Li$_2$CoSi$_2$O$_6$ in Fdd2; r2SCAN+U; cell volume 989.1 Å³; number of atoms in the cell 88; volume per atom 11.24 Å³
intermetallic V$_4$Mn$_5$Ru in P4/mmm; r²SCAN; cell volume (10 atoms) 133.7 Å³